Simulation summary

formula, space group, system, method, remark, result
RuPt2Zn, I-4m2, -, GGA-PBEsol, -, minimum optical phonon frequency ω_min at the Γ point (imaginary modes negative) 129.1 1/cm; phonon-induced electrical resistivity parallel to the basal plane at room temperature 38.64 uOhm cm; 300 K lattice-scattering resistivity along c 64.86 uOhm cm; electron-phonon interaction constant lambda 0.367; average distance an electron travels between collisions at room temperature 4.436 nm
Sc2O2Se, P-3m1, -1% uniaxial strain along [0001], r²SCAN, -, minimum optical phonon frequency ω_min at the Γ point (imaginary modes negative) 154.3 1/cm
SnKH, Ama2, -, BEEF-vdW, -, minimum optical phonon frequency ω_min at the Γ point (imaginary modes negative) 34.59 1/cm
SrAg5, P6/mmm, -, r²SCAN, -, minimum optical phonon frequency ω_min at the Γ point (imaginary modes negative) 49.83 1/cm
zirconium ditelluride (ZrTe2), R-3m, +2.4% uniaxial strain along [11-20], rVV10, -, minimum optical phonon frequency ω_min at the Γ point (imaginary modes negative) 90.98 1/cm
purple plague (AuAl2), -, "+2.4% biaxial strain in the (001) plane, other dimensions held", HSE, -, minimum optical phonon frequency ω_min at the Γ point (imaginary modes negative) 203.7 1/cm
SnHgAg2S2Se2, Fmm2, -1.2% biaxial strain in the (001) plane, r²SCAN, -, minimum optical phonon frequency ω_min at the Γ point (imaginary modes negative) 15.35 1/cm
Ga2In2PSb3, P3m1, +0.8% uniaxial strain along [0001], PET-OMAD-S (machine-learned potential), -, minimum optical phonon frequency ω_min at the Γ point (imaginary modes negative) 27.34 1/cm
CaK2Cl4, C2/m, +2% biaxial strain in the (010) plane, GGA-PBEsol, -, minimum optical phonon frequency ω_min at the Γ point (imaginary modes negative) 70.70 1/cm; mean clamped-ion dielectric constant 2.587; directionally averaged long-wavelength refractive index 1.609
LaSH, P63/mmc, -, r²SCAN, -, minimum optical phonon frequency ω_min at the Γ point (imaginary modes negative) 95.23 1/cm
Nb2Zr2CB3, Cmmm, -, MACE-MPA-0 (machine-learned potential), -, minimum optical phonon frequency ω_min at the Γ point (imaginary modes negative) 161.6 1/cm
AlGaY2, Fm-3m, -, MACE-MPA-0 (machine-learned potential), -, minimum optical phonon frequency ω_min at the Γ point (imaginary modes negative) 127.9 1/cm
AgAl7, Pmmm, -, EAM (force field), -, minimum optical phonon frequency ω_min at the Γ point (imaginary modes negative) 56.88 1/cm
TaVWRu, P4mm, "-4.5% uniaxial strain along [110], other dimensions held", HSE, -, minimum optical phonon frequency ω_min at the Γ point (imaginary modes negative) 114.1 1/cm
Al2Te5, Cmc2_1, "+2% biaxial strain in the (001) plane, other dimensions held", rVV10, -, minimum optical phonon frequency ω_min at the Γ point (imaginary modes negative) 16.88 1/cm
ZnAu3La2, Pmm2, -, MACE-MPA-0 (machine-learned potential), -, minimum optical phonon frequency ω_min at the Γ point (imaginary modes negative) 43.42 1/cm
antiperovskite PbSr3O, Pm-3m, -, PBEsol+D3(BJ), -, minimum optical phonon frequency ω_min at the Γ point (imaginary modes negative) 76.07 1/cm
Pb4STe3, C2/m, +1.5% uniaxial strain along [010], GGA-PBEsol, -, minimum optical phonon frequency ω_min at the Γ point (imaginary modes negative) 24.43 1/cm
Ga2Ni2MgLa, P-3m1, at 6 GPa, GGA-PBEsol, -, minimum optical phonon frequency ω_min at the Γ point (imaginary modes negative) 90.22 1/cm
HgRb2F6, Fm-3m, -, HSE, "doubtful: the run may have ended in a false, metastable or unconverged electronic or spin state", minimum optical phonon frequency ω_min at the Γ point (imaginary modes negative) -666.9 1/cm
Mo2SSe2Te, R3m, -2.4% biaxial strain in the (0001) plane, r2SCAN+D3(BJ), -, minimum optical phonon frequency ω_min at the Γ point (imaginary modes negative) 26.84 1/cm
Cd4K2RbCsAs4, C2/m, "+2.4% uniaxial strain along [001], other dimensions held", r²SCAN, -, minimum optical phonon frequency ω_min at the Γ point (imaginary modes negative) 37.16 1/cm
Bi2RbNaS4, C2, -, r²SCAN, -, minimum optical phonon frequency ω_min at the Γ point (imaginary modes negative) 39.92 1/cm; mean clamped-ion dielectric constant 5.726; directionally averaged long-wavelength refractive index 2.393
SnLiCsBr4Cl2, C2, -, r²SCAN, -, minimum optical phonon frequency ω_min at the Γ point (imaginary modes negative) 27.26 1/cm; mean clamped-ion dielectric constant 2.776; directionally averaged long-wavelength refractive index 1.666
Al4InP3N2, R3m, -, PET-OMAD-S (machine-learned potential), -, minimum optical phonon frequency ω_min at the Γ point (imaginary modes negative) 53.78 1/cm
ε-SnCu3, Pmmn, -3.6% biaxial strain in the (010) plane, HSE, -, minimum optical phonon frequency ω_min at the Γ point (imaginary modes negative) 94.46 1/cm
yttrium dialuminide (YAl2), P6/mmm, +2% biaxial strain in the (0001) plane, GGA-PBEsol, -, minimum optical phonon frequency ω_min at the Γ point (imaginary modes negative) 157.0 1/cm
Ag2Y3La, P4/mmm, -, GGA-PBEsol, -, minimum optical phonon frequency ω_min at the Γ point (imaginary modes negative) 59.14 1/cm
ScGeIO6, P312, on the lattice of ScPbIO6, MACE-MPA-0 (machine-learned potential), -, minimum optical phonon frequency ω_min at the Γ point (imaginary modes negative) -147.2 1/cm
BiNiHf, F-43m, -, r²SCAN, -, minimum optical phonon frequency ω_min at the Γ point (imaginary modes negative) 134.5 1/cm
NiLaO2, P4/mmm, -3% biaxial strain in the (100) plane, WC, -, minimum optical phonon frequency ω_min at the Γ point (imaginary modes negative) 102.9 1/cm
MgSn3O4, Amm2, +4.5% shear strain between [010] and [100], rVV10, -, minimum optical phonon frequency ω_min at the Γ point (imaginary modes negative) 73.36 1/cm